First-principles data

CuMoO₂ (R3̄m) (temperature: 300) was studied in r2SCAN+U, where its four-phonon contribution to the total scattering rate of heat-carrying phonons at 300 K (BTE, r2SCAN+U) equals 17.8 % and its r2SCAN+U BTE phonon MFP at 50% thermal conductivity accumulation at 300 K equals 50.9 nm.